At the r²SCAN+rVV10 level, Cu3Mg(OH)6Cl2 [P-3m1] shows a ratio of bulk modulus to shear modulus of 1.78, a speed of sound (longitudinal) of 5.16 km s⁻¹, a transverse sound velocity of 2.92 km s⁻¹, a Debye-averaged speed of sound of 3.25 km s⁻¹, a θD of 441 K and an amorphous limit of the lattice thermal conductivity of 1.3 W/(m K).
According to r2SCAN, BaLa2MgO5 [Immm] has a ratio of bulk modulus to shear modulus of 2.07, a speed of sound (longitudinal) of 5.57 km s⁻¹, a transverse sound velocity of 3.02 km s⁻¹, a Debye-averaged speed of sound of 3.37 km s⁻¹, a θD of 402 K and an amorphous limit of the lattice thermal conductivity of 1.0 W/(m K).
According to r2SCAN, TiRu3O8 [Immm, no. 71] (remark: metallic, and in good metals electrons carry most of the heat) has a ratio of bulk modulus to shear modulus of 2.50, a speed of sound (longitudinal) of 7.89 km s⁻¹, a transverse sound velocity of 4.03 km s⁻¹, a Debye-averaged speed of sound of 4.51 km s⁻¹, a θD of 612 K and an amorphous limit of the lattice thermal conductivity of 1.8 W/(m K).
At the r²SCAN+rVV10 level, La3YBi5 [P6_3/mcm, no. 193] (remark: metallic, and in good metals electrons carry most of the heat) shows a ratio of bulk modulus to shear modulus of 1.95, a speed of sound (longitudinal) of 3.25 km s⁻¹, a transverse sound velocity of 1.80 km s⁻¹, a Debye-averaged speed of sound of 2.00 km s⁻¹, a θD of 189 K and an amorphous limit of the lattice thermal conductivity of 0.38 W/(m K).
At the r2SCAN level, Mg2AuGa8 [P4/mmm, no. 123] (remark: metallic, and in good metals electrons carry most of the heat) shows a ratio of bulk modulus to shear modulus of 10.1, a speed of sound (longitudinal) of 3.26 km s⁻¹, a transverse sound velocity of 0.97 km s⁻¹, a Debye-averaged speed of sound of 1.10 km s⁻¹, a θD of 125 K and an amorphous limit of the lattice thermal conductivity of 0.42 W/(m K).
At the r²SCAN+U level, MgMn3TiO8 [Cm, no. 8] shows a ratio of bulk modulus to shear modulus of 2.20, a speed of sound (longitudinal) of 7.14 km s⁻¹, a transverse sound velocity of 3.80 km s⁻¹, a Debye-averaged speed of sound of 4.24 km s⁻¹, a θD of 563 K and an amorphous limit of the lattice thermal conductivity of 1.6 W/(m K).
According to r²SCAN+rVV10, LiUO2(AsO4)·4H2O [P4/n, no. 85] has a ratio of bulk modulus to shear modulus of 2.39, a speed of sound (longitudinal) of 3.72 km s⁻¹, a transverse sound velocity of 1.93 km s⁻¹, a Debye-averaged speed of sound of 2.16 km s⁻¹, a θD of 293 K and an amorphous limit of the lattice thermal conductivity of 0.88 W/(m K).
At the r2SCAN level, CaPdBi [Pnma] (remark: metallic, and in good metals electrons carry most of the heat) shows a ratio of bulk modulus to shear modulus of 2.48, a speed of sound (longitudinal) of 3.52 km s⁻¹, a transverse sound velocity of 1.81 km s⁻¹, a Debye-averaged speed of sound of 2.02 km s⁻¹, a θD of 208 K and an amorphous limit of the lattice thermal conductivity of 0.47 W/(m K).
According to r2SCAN, BaPd2Ga2 [C2/c] (remark: metallic, and in good metals electrons carry most of the heat) has a ratio of bulk modulus to shear modulus of 3.68, a speed of sound (longitudinal) of 3.54 km s⁻¹, a transverse sound velocity of 1.58 km s⁻¹, a Debye-averaged speed of sound of 1.78 km s⁻¹, a θD of 189 K and an amorphous limit of the lattice thermal conductivity of 0.47 W/(m K).
According to r2SCAN, YbNi4P2 [P4_2/mnm, no. 136] (remark: metallic, and in good metals electrons carry most of the heat) has a ratio of bulk modulus to shear modulus of 2.11, a speed of sound (longitudinal) of 5.67 km s⁻¹, a transverse sound velocity of 3.06 km s⁻¹, a Debye-averaged speed of sound of 3.41 km s⁻¹, a θD of 437 K and an amorphous limit of the lattice thermal conductivity of 1.2 W/(m K).
According to r2SCAN, Fe2As3Se [Pm, no. 6] (remark: metallic, and in good metals electrons carry most of the heat) has a ratio of bulk modulus to shear modulus of 1.19, a speed of sound (longitudinal) of 5.67 km s⁻¹, a transverse sound velocity of 3.57 km s⁻¹, a Debye-averaged speed of sound of 3.93 km s⁻¹, a θD of 467 K and an amorphous limit of the lattice thermal conductivity of 1.1 W/(m K).
At the r2SCAN level, NaBaZrF7 [Pnma] shows a ratio of bulk modulus to shear modulus of 2.02, a speed of sound (longitudinal) of 4.39 km s⁻¹, a transverse sound velocity of 2.40 km s⁻¹, a Debye-averaged speed of sound of 2.67 km s⁻¹, a θD of 330 K and an amorphous limit of the lattice thermal conductivity of 0.88 W/(m K).
At the r2SCAN level, Sr3Au2 [P4/mbm, no. 127] (remark: metallic, and in good metals electrons carry most of the heat) shows a ratio of bulk modulus to shear modulus of 2.54, a speed of sound (longitudinal) of 2.79 km s⁻¹, a transverse sound velocity of 1.42 km s⁻¹, a Debye-averaged speed of sound of 1.59 km s⁻¹, a θD of 148 K and an amorphous limit of the lattice thermal conductivity of 0.31 W/(m K).
At the r2SCAN level, YZr5 [P-62m, no. 189] (remark: metallic, and in good metals electrons carry most of the heat) shows a ratio of bulk modulus to shear modulus of 1.96, a speed of sound (longitudinal) of 4.77 km s⁻¹, a transverse sound velocity of 2.63 km s⁻¹, a Debye-averaged speed of sound of 2.93 km s⁻¹, a θD of 299 K and an amorphous limit of the lattice thermal conductivity of 0.66 W/(m K).
At the r2SCAN level, Sc4Ni2PtAu [R-3m, no. 166] (remark: metallic, and in good metals electrons carry most of the heat) shows a ratio of bulk modulus to shear modulus of 2.77, a speed of sound (longitudinal) of 4.66 km s⁻¹, a transverse sound velocity of 2.30 km s⁻¹, a Debye-averaged speed of sound of 2.58 km s⁻¹, a θD of 298 K and an amorphous limit of the lattice thermal conductivity of 0.77 W/(m K).
At the r2SCAN level, Dy3Mn3Ga2Si [P-62m, no. 189] (remark: metallic, and in good metals electrons carry most of the heat) shows a ratio of bulk modulus to shear modulus of 1.44, a speed of sound (longitudinal) of 4.45 km s⁻¹, a transverse sound velocity of 2.67 km s⁻¹, a Debye-averaged speed of sound of 2.96 km s⁻¹, a θD of 325 K and an amorphous limit of the lattice thermal conductivity of 0.74 W/(m K).
At the r2SCAN level, BaNbVO6 [P3, no. 143] shows a ratio of bulk modulus to shear modulus of 2.40, a speed of sound (longitudinal) of 5.38 km s⁻¹, a transverse sound velocity of 2.78 km s⁻¹, a Debye-averaged speed of sound of 3.12 km s⁻¹, a θD of 378 K and an amorphous limit of the lattice thermal conductivity of 1.0 W/(m K).
According to r2SCAN, SrAg6In2 [P4/mmm, no. 123] (remark: metallic, and in good metals electrons carry most of the heat) has a ratio of bulk modulus to shear modulus of 3.62, a speed of sound (longitudinal) of 3.27 km s⁻¹, a transverse sound velocity of 1.47 km s⁻¹, a Debye-averaged speed of sound of 1.66 km s⁻¹, a θD of 176 K and an amorphous limit of the lattice thermal conductivity of 0.44 W/(m K).
At the r2SCAN level, VRh6Ga [P4/mmm, no. 123] (remark: metallic, and in good metals electrons carry most of the heat) shows a ratio of bulk modulus to shear modulus of 2.09, a speed of sound (longitudinal) of 6.10 km s⁻¹, a transverse sound velocity of 3.30 km s⁻¹, a Debye-averaged speed of sound of 3.68 km s⁻¹, a θD of 459 K and an amorphous limit of the lattice thermal conductivity of 1.2 W/(m K).
According to r2SCAN, Y6PtSe3S2 [C2/m, no. 12] (remark: metallic, and in good metals electrons carry most of the heat) has a ratio of bulk modulus to shear modulus of 1.81, a speed of sound (longitudinal) of 4.77 km s⁻¹, a transverse sound velocity of 2.69 km s⁻¹, a Debye-averaged speed of sound of 2.99 km s⁻¹, a θD of 312 K and an amorphous limit of the lattice thermal conductivity of 0.69 W/(m K).
At the r2SCAN level, Y2ScGaC [P4/mmm, no. 123] (remark: metallic, and in good metals electrons carry most of the heat) shows a ratio of bulk modulus to shear modulus of 1.20, a speed of sound (longitudinal) of 6.34 km s⁻¹, a transverse sound velocity of 3.99 km s⁻¹, a Debye-averaged speed of sound of 4.39 km s⁻¹, a θD of 472 K and an amorphous limit of the lattice thermal conductivity of 1.0 W/(m K).
At the r2SCAN level, HfW2Mn9 [R-3m, no. 166] (remark: metallic, and in good metals electrons carry most of the heat) shows a ratio of bulk modulus to shear modulus of 1.15, a speed of sound (longitudinal) of 4.64 km s⁻¹, a transverse sound velocity of 2.94 km s⁻¹, a Debye-averaged speed of sound of 3.24 km s⁻¹, a θD of 402 K and an amorphous limit of the lattice thermal conductivity of 1.0 W/(m K).
At the r2SCAN level, Ca4In3Ge [P4/mmm, no. 123] (remark: metallic, and in good metals electrons carry most of the heat) shows a ratio of bulk modulus to shear modulus of 2.06, a speed of sound (longitudinal) of 3.86 km s⁻¹, a transverse sound velocity of 2.09 km s⁻¹, a Debye-averaged speed of sound of 2.34 km s⁻¹, a θD of 232 K and an amorphous limit of the lattice thermal conductivity of 0.50 W/(m K).
According to r²SCAN+rVV10, Bi2OS2 [C2/m, no. 12] has a ratio of bulk modulus to shear modulus of 1.86, a speed of sound (longitudinal) of 2.78 km s⁻¹, a transverse sound velocity of 1.56 km s⁻¹, a Debye-averaged speed of sound of 1.73 km s⁻¹, a θD of 181 K and an amorphous limit of the lattice thermal conductivity of 0.40 W/(m K).
According to r2SCAN, V3Fe [Pm-3n] (remark: metallic, and in good metals electrons carry most of the heat) has a ratio of bulk modulus to shear modulus of 2.09, a speed of sound (longitudinal) of 6.59 km s⁻¹, a transverse sound velocity of 3.57 km s⁻¹, a Debye-averaged speed of sound of 3.98 km s⁻¹, a θD of 511 K and an amorphous limit of the lattice thermal conductivity of 1.4 W/(m K).
According to r2SCAN, Ga2GeS [I-42d, no. 122] has a ratio of bulk modulus to shear modulus of 1.68, a speed of sound (longitudinal) of 5.02 km s⁻¹, a transverse sound velocity of 2.89 km s⁻¹, a Debye-averaged speed of sound of 3.21 km s⁻¹, a θD of 341 K and an amorphous limit of the lattice thermal conductivity of 0.76 W/(m K).
At the r²SCAN+rVV10 level, Sr(H2PO2)2 (strontium hypophosphite) [C2/c, no. 15] shows a ratio of bulk modulus to shear modulus of 1.47, a speed of sound (longitudinal) of 4.02 km s⁻¹, a transverse sound velocity of 2.40 km s⁻¹, a Debye-averaged speed of sound of 2.66 km s⁻¹, a θD of 345 K and an amorphous limit of the lattice thermal conductivity of 0.94 W/(m K).
According to r2SCAN, Y3Au4Ga2 [C2/m, no. 12] (remark: metallic, and in good metals electrons carry most of the heat) has a ratio of bulk modulus to shear modulus of 2.43, a speed of sound (longitudinal) of 3.84 km s⁻¹, a transverse sound velocity of 1.98 km s⁻¹, a Debye-averaged speed of sound of 2.22 km s⁻¹, a θD of 240 K and an amorphous limit of the lattice thermal conductivity of 0.57 W/(m K).
According to r²SCAN+rVV10, Sr2ZnAs [Amm2, no. 38] (remark: metallic, and in good metals electrons carry most of the heat) has a ratio of bulk modulus to shear modulus of 1.45, a speed of sound (longitudinal) of 4.13 km s⁻¹, a transverse sound velocity of 2.48 km s⁻¹, a Debye-averaged speed of sound of 2.74 km s⁻¹, a θD of 267 K and an amorphous limit of the lattice thermal conductivity of 0.54 W/(m K).
According to r2SCAN, CaMgB2O5 [P2_1/c, no. 14] has a ratio of bulk modulus to shear modulus of 1.82, a speed of sound (longitudinal) of 7.99 km s⁻¹, a transverse sound velocity of 4.50 km s⁻¹, a Debye-averaged speed of sound of 5.00 km s⁻¹, a θD of 688 K and an amorphous limit of the lattice thermal conductivity of 2.0 W/(m K).
According to r²SCAN+rVV10, C38H30S2 [P-1] has a ratio of bulk modulus to shear modulus of 2.16, a speed of sound (longitudinal) of 3.76 km s⁻¹, a transverse sound velocity of 2.01 km s⁻¹, a Debye-averaged speed of sound of 2.25 km s⁻¹, a θD of 317 K and an amorphous limit of the lattice thermal conductivity of 0.97 W/(m K).
According to r2SCAN, BaPdPtGa2 [P4/nmm, no. 129] (remark: metallic, and in good metals electrons carry most of the heat) has a ratio of bulk modulus to shear modulus of 4.76, a speed of sound (longitudinal) of 3.47 km s⁻¹, a transverse sound velocity of 1.41 km s⁻¹, a Debye-averaged speed of sound of 1.59 km s⁻¹, a θD of 172 K and an amorphous limit of the lattice thermal conductivity of 0.46 W/(m K).